With HSE06 + SOC, we obtain for the In0.6875Ga0.3125As0.8125P0.1875/Al0.75In0.25As heterojunction, coherently strained to (001)-oriented InP a ΔEc (Al0.75In0.25As relative to In0.6875Ga0.3125As0.8125P0.1875) of 0.827 eV, a ΔEv (In0.6875Ga0.3125As0.8125P0.1875 relative to Al0.75In0.25As) of 0.266 eV, a computed energy gap of In0.6875Ga0.3125As0.8125P0.1875 of 0.660 eV and a computed energy gap of Al0.75In0.25As of 1.75 eV.
With HSE06, we obtain for KV(HPO3)2 [Cmc21] a largest sphere-integrated V moment magnitude of 1.56 μB.
With r2SCAN+rVV10, we obtain for Fe2NiPdAl4 [P4/mmm] an energy above the convex hull of competing phases of 33 meV per atom.
Calculations on amorphous Ta27Te73 oxide with r2SCAN+rVV10 (remark: a learned potential made the glass) yield a harmonic specific heat at 100 K of 0.162 J g⁻¹ K⁻¹, a harmonic specific heat at 150 K of 0.228 J g⁻¹ K⁻¹, a harmonic specific heat at 200 K of 0.278 J g⁻¹ K⁻¹, a harmonic specific heat at 250 K of 0.315 J g⁻¹ K⁻¹, a harmonic specific heat at 300 K of 0.342 J g⁻¹ K⁻¹ and a harmonic specific heat at 400 K of 0.378 J g⁻¹ K⁻¹.